| compound | symmetry | system | functional | result |
|---|---|---|---|---|
| La2Pd2Bi | P4/mbm | (100) slab, outermost layer La, subsurface Pd | r2SCAN+rVV10 | displacement of surface lanthanum atoms away from the middle of the slab -0.28 Å |
| FeNiAl2 | P4/mmm | (110) slab, outermost layer half a layer of FeNi, subsurface 2 Al | r²SCAN | displacement of surface iron atoms away from the middle of the slab 0.06 Å; displacement of surface nickel atoms away from the middle of the slab -0.16 Å |
| CaCoSi2O6 | C2/c | (110) surface, ending in O over Co, O and Si | r2SCAN+U | displacement of surface oxygen atoms away from the middle of the slab 0.01 Å |
| Mg3NF3 | Pm-3m | (110) slab, outermost layer half a layer of Mg2F2, subsurface MgNF | r²SCAN | displacement of surface magnesium atoms away from the middle of the slab -0.24 Å; displacement of surface fluorine atoms away from the middle of the slab 0.16 Å |
| Na4Fe2O5 | P21/c | (10-2) surface, ending in O over Na | r2SCAN+U | displacement of surface oxygen atoms away from the middle of the slab -0.13 Å |
| ScGa2 | Imma | (011) slab, outermost layer ScGa, subsurface Ga | r²SCAN | displacement of surface gallium atoms away from the middle of the slab 0.07 Å; displacement of surface scandium atoms away from the middle of the slab -0.20 Å |
| Sc2SeS2 | Immm | (011) slab, outermost layer S, subsurface Sc | r²SCAN | displacement of surface sulfur atoms away from the middle of the slab -0.04 Å |
| Ba2GeSe4 | P21/m | (001) surface, ending in Ba over Se | r2SCAN+rVV10 | displacement of surface barium atoms away from the middle of the slab -0.39 Å |
| LiGaAs2O7 | C2 | (001) surface, ending in half a plane of LiGa over O | r²SCAN | displacement of surface lithium atoms away from the middle of the slab -0.71 Å; displacement of surface gallium atoms away from the middle of the slab -1.74 Å |
| CoPO3F·3H2O | P-1 | (101) slab, outermost layer O, subsurface FH | r2SCAN+U+rVV10 | displacement of surface oxygen atoms away from the middle of the slab -0.09 Å |
| CrB-type ScGa | - | (001) slab, outermost layer ScGa, subsurface ScGa | r²SCAN | displacement of surface scandium atoms away from the middle of the slab -0.12 Å; displacement of surface gallium atoms away from the middle of the slab -0.01 Å |
| Ca3Mg2Cu2Sb4 | P-3m1 | (10-11) slab, outermost layer Cu, subsurface Sb, Ca, Mg and Sb | r2SCAN+rVV10 | displacement of surface copper atoms away from the middle of the slab -0.55 Å |
| CaIr2Si2 | I4/mmm | (103) slab, outermost layer Ir, subsurface Si | r²SCAN | displacement of surface iridium atoms away from the middle of the slab -0.25 Å |
| Cs2KFeF6 double perovskite | - | (100) slab, outermost layer half a layer of Cs, subsurface F | r2SCAN+U | displacement of surface cesium atoms away from the middle of the slab -0.30 Å |
| Rh2MoO6 | P42/mnm | (001) slab, outermost layer half a layer of MoO2, subsurface 2 O | r²SCAN | displacement of surface molybdenum atoms away from the middle of the slab -0.33 Å |
| YAl2Ge2 | P-3m1 | (10-12) slab, outermost layer Ge, subsurface Al | r²SCAN | displacement of surface germanium atoms away from the middle of the slab 0.02 Å |
| Ho2Pd2In | P4/mbm | (110) surface, ending in half a plane of In over Ho | r²SCAN | displacement of surface indium atoms away from the middle of the slab -0.15 Å |
| CuZn2AlS4 | I-42m | (101) slab, outermost layer half a layer of Cu, subsurface S | r²SCAN | displacement of surface copper atoms away from the middle of the slab -0.87 Å |
| BaGe7P12 | R-3 | (11-20) slab, outermost layer half a layer of BaGe, subsurface P | r²SCAN | displacement of surface germanium atoms away from the middle of the slab 0.01 Å; displacement of surface barium atoms away from the middle of the slab -0.65 Å |
| Sc5Te4 | I4/m | (110) surface, ending in Te over Sc | r2SCAN+rVV10 | displacement of surface tellurium atoms away from the middle of the slab -0.04 Å |
| LaCuO2 | P63/mmc | (10-10) slab, outermost layer CuO2, subsurface 2 La | r²SCAN | displacement of surface copper atoms away from the middle of the slab -0.22 Å; displacement of surface oxygen atoms away from the middle of the slab -0.22 Å |
| Mn2Ga5 | P4/mbm | (310) slab, outermost layer Ga, subsurface Mn | r²SCAN | displacement of surface gallium atoms away from the middle of the slab 0.34 Å |
| Zn2(BO3)(OH) | P21 | (10-2) surface, ending in ZnO over Zn | r²SCAN | displacement of surface zinc atoms away from the middle of the slab -0.48 Å; displacement of surface oxygen atoms away from the middle of the slab -0.30 Å |
| PtB2S4O16 | P-1 | (100) slab, outermost layer O, subsurface SO2 | r2SCAN+rVV10 | displacement of surface oxygen atoms away from the middle of the slab 0.03 Å |